* NiMnO3 (space group Pnnm): r2SCAN+U conventional cell volume 202.0 Å³, number of formula units Z 4
* ZnTiCl6 (space group Fm-3m): vdW-DF conventional cell volume (32 atoms) 953.6 Å³
* Sc2CuSi (space group P2_1/m): r2SCAN meta-GGA conventional cell volume 144.5 Å³, number of atoms in the cell 8
* Yb2RhIrO6 (space group C2/m): r2SCAN meta-GGA conventional cell volume 221.4 Å³, number of formula units Z 2
* ScPdCoIn (space group F-43m): HSE06 hybrid DFT conventional cell volume 271.1 Å³, number of formula units Z 4, volume per atom 16.95 Å³
* Mn3Al (space group I4/mmm): r2SCAN meta-GGA conventional cell volume (Z = 2) 107.2 Å³, volume per atom 13.40 Å³
* ZrTaBSn (space group P3m1): PET-MAD-S 1.6 (machine-learned potential) conventional cell volume (Z = 4) 283.0 Å³
* AlF3 (space group Pm-3m): PET-OMAD-S (machine-learned potential) conventional cell volume 47.20 Å³, number of formula units Z 1
* Cs2PbGeI6 (space group Pmc2_1): DFT (PBE) conventional cell volume (20 atoms) 936.8 Å³, volume per atom 46.84 Å³
* Hf2TiNbN4 (space group I-4m2): DFT (PBEsol) conventional cell volume (Z = 2) 171.5 Å³
* CaCu2Si2 (space group I4/mmm): MACE-MPA-0 (machine-learned potential) conventional cell volume 165.4 Å³, number of formula units Z 2
* AsSO5 (space group P-1): r2SCAN meta-GGA conventional cell volume (14 atoms) 171.1 Å³
* W3MoSe8 (space group Pmm2): GFN1-xTB (tight binding) conventional cell volume 228.5 Å³, number of formula units Z 1
* Li2Fe2Ru2O9 (space group P3c1): r2SCAN meta-GGA conventional cell volume 293.4 Å³, number of atoms in the cell 30
* InAl2NAs2 (space group Cm): r2SCAN meta-GGA conventional cell volume (12 atoms) 232.1 Å³, volume per atom 19.34 Å³
* Li3TaSe2Te2 (space group F-43m): DFT (PBEsol) conventional cell volume 2081 Å³, number of atoms in the cell 64, volume per atom 32.52 Å³
* Pt5Au3Zn4 (space group P2/m): r2SCAN meta-GGA conventional cell volume (Z = 2) 364.1 Å³
* Li3WCo4O8 (space group C2/m): PBE+U conventional cell volume (32 atoms) 313.3 Å³
* Ba3Sc4O9 (space group R-3m): r2SCAN meta-GGA conventional cell volume (hexagonal axes, Z = 3) 691.2 Å³
* RbNaZnO2 (space group C2/c): vdW-DF3-opt1 conventional cell volume 311.8 Å³, number of formula units Z 4, volume per atom 15.59 Å³
* Bi2ZnF12 (space group R-3): r2SCAN+rVV10 conventional cell volume (hexagonal axes) 600.3 Å³, number of atoms in the cell 45
* Fe8NiRh7 (space group Pm-3m): r2SCAN meta-GGA conventional cell volume (Z = 1) 211.4 Å³
* Cs4H4Se3S (space group Cm): DFT (PBEsol) conventional cell volume 761.4 Å³, number of formula units Z 2
* Li2SrGeO4 (space group I-42m): r2SCAN meta-GGA conventional cell volume (16 atoms) 187.5 Å³
* Co2Ge (space group Pnma): r2SCAN meta-GGA conventional cell volume (12 atoms) 136.1 Å³
* ZrTe2 (space group P63mc): rev-vdW-DF2 conventional cell volume 182.6 Å³, number of formula units Z 2, volume per atom 30.43 Å³
* BiAlO3 (space group P6_3/mmc): DFT (PBEsol) conventional cell volume 128.2 Å³, number of formula units Z 2
* Rh (space group Fd-3m): DFT (PBE) conventional cell volume 362.4 Å³, number of atoms in the cell 24
* Ca3AsClBr2 (space group P4/mmm): DFT-LDA conventional cell volume (7 atoms) 187.5 Å³, volume per atom 26.78 Å³
* Y4Cu3AgSn2 (space group Cm): HISS conventional cell volume (20 atoms) 443.0 Å³
* Cs4NaPbNS3 (space group P-1): r2SCAN meta-GGA conventional cell volume (Z = 2) 809.2 Å³, volume per atom 40.46 Å³
* Sc2MnB6 (space group Pbam): r2SCAN meta-GGA conventional cell volume (36 atoms) 328.7 Å³